Within GGA-PBE, Fe2Co3Pt3 (Pmmm) is found to have a magnetic moment of 12.13 μB/formula unit.

MnFe3P2 (Pm, no. 6) was studied in r²SCAN (remark: the magnetic order is undecided), where its magnetic moment equals 8.14 μB/formula unit.

Within r²SCAN, LiInO2 (I41/amd) is found to have a magnetic moment of 0.00 μB/formula unit.

Within r²SCAN, Zn2Ru2O5 (P1, no. 1) is found to have a magnetic moment of 0.30 μB/formula unit.

LuMnB2 (Pnma, no. 62) was studied in r²SCAN, where its magnetic moment equals 0.00 μB/formula unit.

Nb2MnAu9 (P4/mmm, no. 123) was studied in GGA-PBEsol (remark: doubtful; another spin order may be lower), where its magnetic moment equals 7.30 μB/formula unit.

LuYCu2O4 (P-3m1) was studied in r²SCAN, where its magnetic moment equals 0.00 μB/formula unit.

Within r2SCAN+rVV10, Cs3RbPtTe (Pmc2_1, no. 26) is found to have a magnetic moment of 0.00 μB/formula unit.

La2Ir3Si2 (Cmcm, no. 63) was studied in GGA-PBE, where its magnetic moment equals 0.00 μB/formula unit.

Within revPBE, RuCoNi2 (F-43m, no. 216) (remark: another spin order may be lower) is found to have a magnetic moment of 4.23 μB/formula unit.

Within r²SCAN, Hf2MnCo3 (R-3m, no. 166) is found to have a magnetic moment of 5.46 μB/formula unit.

Within GGA-PBE, RuMn2Pd (P4/mmm) is found to have a magnetic moment of 0.00 μB/formula unit.

Within r²SCAN, Li7Zn6Pb3 (P-43m, no. 215) is found to have a magnetic moment of 0.00 μB/formula unit.

CsPdBr3 (C2/m, no. 12) was studied in r2SCAN+rVV10, where its magnetic moment equals 0.00 μB/formula unit.

Within r²SCAN, strontium manganese trioxide (Pm-3m, no. 221) (remark: other calculations of this phase find no net moment) is found to have a magnetic moment of 3.03 μB/formula unit.

BaPb(CO3)2 (Pmm2, no. 25) was studied in r²SCAN, where its magnetic moment equals 0.00 μB/formula unit.

Within r2SCAN+U, Ni2GaO4 (Fd-3m, no. 227) is found to have a magnetic moment of 3.00 μB/formula unit.

Within r2SCAN+U, Tl2UPuBr8 (P2/m, no. 10) is found to have a magnetic moment of 0.00 μB/formula unit.

Within r²SCAN, Sc4PtGa12 (Im-3m, no. 229) is found to have a magnetic moment of 0.00 μB/formula unit.

Mn4FePtNi4 (P4mm, no. 99) was studied in AM05 (remark: another spin order may be lower), where its magnetic moment equals 20.42 μB/formula unit.

KWO3F (P321, no. 150) was studied in r²SCAN, where its magnetic moment equals 0.00 μB/formula unit.

Within r²SCAN, Ba3Re2NiO9 (P6_3/mmc, no. 194) (remark: another spin order may be lower) is found to have a magnetic moment of 4.00 μB/formula unit.

Within DFT-LDA, Mg2Co (P6_222, no. 180) (remark: another spin order may be lower) is found to have a magnetic moment of 0.87 μB/formula unit.

Within HSE, LiBeP (Pnma, no. 62) is found to have a magnetic moment of 0.00 μB/formula unit.